We ran r2SCAN+U on NiGeF6 in #148 and found that its ratio of bulk to shear moduli (K/G) is 1.00, its longitudinal acoustic velocity is 4.65 km s⁻¹, its S-wave velocity V_S is 3.04 km s⁻¹, its Debye sound velocity v_D is 3.33 km s⁻¹, its Debye temperature θ_D is 439 K and its minimum lattice thermal conductivity is 1.2 W/(m·K).
We ran r2SCAN+U on Ba2CrO3F in #129 and found that its pressure coefficient of the band gap dE_g/dP is 34.0 meV/GPa, its calculated hydrostatic deformation potential of the gap (dE_g/dlnV) is -3.11 eV, its calculated volume deformation potential of the minimum direct band gap is -3.10 eV, its volume dependence of the magnetic moment, ∂ln m/∂ln V is 0.14 and its incompressibility K is 91.6 GPa.
When P63/mmc RhTe(10-10) on P63/mmc Ta2AlC(0001) is calculated with r2SCAN+rVV10, the work of interfacial separation is 3.75 J/m2, the minimum distance across the interface d_min is 2.58 angstrom and the Φ(film) − Φ(substrate) is -0.354 eV.
When Rb2S in Pnma is calculated with r2SCAN+rVV10, the pressure coefficient of the band gap dE_g/dP is 196 meV/GPa, the calculated hydrostatic deformation potential of the gap (dE_g/dlnV) is -3.59 eV, the calculated volume deformation potential of the minimum direct band gap is -3.59 eV and the incompressibility K is 18.3 GPa.
When CaYGa4 in #191 is calculated with DFT-r2SCAN, the principal EFG component V_zz at the Ca site is -0.02 ×10²¹ V/m², the principal EFG component V_zz at the Y site is 2.46 ×10²¹ V/m², the asymmetry parameter of the electric field gradient at Y is 0.00, the principal EFG component V_zz at the Ga site is 2.54 ×10²¹ V/m², the asymmetry parameter of the electric field gradient at Ga is 0.00 and the unsigned quadrupole coupling constant (QCC) of Ga is 10.5 MHz.
When amorphous 79ZnO–21SnO2 (mol%) is calculated with r2SCAN+rVV10 (remark: a learned potential made the glass; this method failed its lab check; its conductivities tend to be low), the Allen–Feldman thermal conductivity κ_AF at T = 100 K is 0.458 W/(m·K), the Allen–Feldman thermal conductivity κ_AF at T = 150 K is 0.589 W/(m·K), the Allen–Feldman thermal conductivity κ_AF at T = 200 K is 0.677 W/(m·K), the Allen–Feldman thermal conductivity κ_AF at T = 250 K is 0.737 W/(m·K), the Allen–Feldman thermal conductivity κ_AF at T = 400 K is 0.827 W/(m·K) and the Allen–Feldman thermal conductivity κ_AF at T = 500 K is 0.853 W/(m·K).
When PbGdCuS3 in #63 is calculated with DFT-r2SCAN, the hole effective mass along a is 1.5 m₀, the hole effective mass along b is 1.7 m₀ and the c-axis hole mass m_h,c is 6.0 m₀.
We ran DFT-PBEsol on CaIn2Ga2 in #164 and found that its ΔE_f is -0.22 eV per atom.
When NaBa2Cu3S5 in #12 is calculated with DFT-r2SCAN, the energy separation between the two highest valence bands is 0.00 eV.
When MnSbTe2I in #12 is calculated with r2SCAN+rVV10, the ΔE_hull is 10 meV/atom, the cohesive energy is 2.95 eV per atom, the ρ is 5.90 g/cm^3 and the heat of formation with spin-orbit effects included is -0.399 eV per atom.
We ran r2SCAN0 on Y3InO6 in R-3 and found that its atomic volume is 14.3 Å3/atom.
When Al vacancy in Zn3GaAlSe6 in R3 is calculated with r2SCAN with HSE06 band edges, the zero-phonon line for electron capture in charge state -2 is 0.85 eV, the lattice relaxation energy for electron capture by the -2 charge state is 0.35 eV, the average vibrational quantum for electron capture by a centre of charge -2 is 23 meV, the lower bound on the Huang–Rhys factor S for electron capture in charge state -2 is 15.2, the classical nonradiative multiphonon (NMP) barrier for electron capture in charge state -2 is 0.18 eV and the PL peak position for radiative electron capture by the -2 charge state is 0.50 eV.
We ran DFT-PBEsol on SrRhNiBi2 in #129 and found that its electronic density of states near the Fermi level (within about 0.4 eV) is 0.652 states/eV per atom.
When MoTeS4 in P2/m is calculated with vdW-DF-cx, the electronic density of states near the Fermi level (within about 0.4 eV) is 0.530 states/eV per atom, the DOS spin polarization near E_F is 8.18 % and the largest on-site spin moment is 1.222 Bohr magnetons.
We ran DFT-r2SCAN on CaAu8Bi3 in #160 and found that its number of 5d electrons per gold atom in filled states is 9.7, its Au 5d-band center vs. E_F (occupied states) is -4.39 eV, its number of 6s electrons per bismuth atom in filled states is 2.0, its Bi 6s-band center vs. E_F (occupied states) is -10.88 eV, its number of 6p electrons per bismuth atom in filled states is 3.3 and its Bi 6p-band center vs. E_F (occupied states) is -3.15 eV.
When Rb2ZnSi2O6 in #20 is calculated with DFT-r2SCAN, the average QTAIM charge of Rb is 0.87 e, the average QTAIM charge of Zn is 1.34 e, the average QTAIM charge of Si is 3.31 e and the average QTAIM charge of O is -1.62 e.
When the (112) surface of TlBi7O8Cl8 in P4mm is calculated with r2SCAN+rVV10, the surface formation energy is 0.61 J/m2.
When InSnSbSe in #160 is calculated with r2SCAN+rVV10, the interband transition threshold is 0.68 eV, the solar-weighted absorptance of an optically thick sample is 56 %, the light transmittance τ_v of a 10 nm layer is 20 %, the hyperbolic spectral bandwidth Δ(ħω) is 0.00 eV and the average interband contribution to Im(ε) in the 800–2500 nm range is 3.5.
When CoMn5(PO4)6 in #1 is calculated with r2SCAN+U, the N_v at 300 K is 2.2e+20 per cm³, the E(VB) − E(VB−1) in the spin channel of the valence-band maximum is 0.20 eV and the energy separation between the spin-up and spin-down valence-band maxima is 0.24 eV.
We ran r2SCAN+rVV10 with HSE06 band edges on a Sn-for-Bi substitution in Bi2Se2S in #160 (Wyckoff position 3a (0, 0, 0.2)) (remark: further charges may be stable) and found that its (-/+) defect level above the top of the valence band is 0.76 eV and its (-/+) defect level below the bottom of the conduction band is 0.35 eV.
We ran DFT-PBEsol on Mg3Pb4S3Se4 in #160 and found that its ΔE_f is -0.84 eV per atom.
We ran r2SCAN+U on Sr6YMn(BO3)6 in #2 and found that its mean force-constant self-term for Sr is 115 N/m, its mean force-constant self-term for Y is 237 N/m, its mean force-constant self-term for Mn is 320 N/m, its mean force-constant self-term for B is 614 N/m and its mean force-constant self-term for O is 299 N/m.
We ran DFT (LDA) on the chalcopyrite AISe(110) surface in #122 (10.7 Å thin film) and found that its calculated minimum direct band gap is 0.898 eV. In the lab, bulk AgInSe2 (I-42d) shows a band gap of 1.23 eV (approximate value).
We ran r2SCAN+rVV10 on Ru(0001) bonded to MoN-terminated δ-MoN-type MoN(11−20) and found that its work of separation (WoS) is 4.41 J/m2, its adhesion work (no more than twice the surface energy of the metal) is 4.41 J/m2, its contact angle θ is 69 ° and its interface spacing is 1.89 angstrom.